## trigonal InAlN2 (11-20) surface (#156), film 8.3 angstroms in thickness
GGA-PBE results
surface ionization energy: 5.25 eV